DFT results

At the r²SCAN level, lanthanum hypophosphite (La(H₂PO₂)₃) [P1̄] shows an electron density of states mass of 35 m_e, an effective density of conduction states at 300 K of 5.3e+21 per cm³, a distance to the next conduction band of 0.00 eV, a hole mass of 3.2 m_e, a hole density of states mass of 3.2 m_e and an effective density of valence states at 300 K of 1.4e+20 per cm³. At the r2SCAN+rVV10 level, K₃Tb₂SbTe₆ [C2/m] shows an electron density of states mass of 3.0 m_e, an effective density of conduction states at 300 K of 1.3e+20 per cm³, a distance to the next conduction band of 0.04 eV, a hole mass of 1.3 m_e, a hole density of states mass of 4.9 m_e and an effective density of valence states at 300 K of 2.7e+20 per cm³. According to r2SCAN+rVV10, (NH₄)₂CuBr₄·2H₂O [P4₂/mnm] has an electron density of states mass of 13 m_e, an effective density of conduction states at 300 K of 1.1e+21 per cm³, a distance to the next conduction band of its spin of 0.00 eV, a distance to the conduction bottom of the other spin of 2.99 eV, a hole mass of 1.6 m_e and a hole density of states mass of 0.95 m_e. According to r2SCAN+rVV10, La₄Te₃S₄ [C2/m] has an electron density of states mass of 1.9 m_e, an effective density of conduction states at 300 K of 6.4e+19 per cm³, a distance to the next conduction band of 0.30 eV, a hole mass of 1.0 m_e, a hole density of states mass of 2.3 m_e and an effective density of valence states at 300 K of 8.7e+19 per cm³.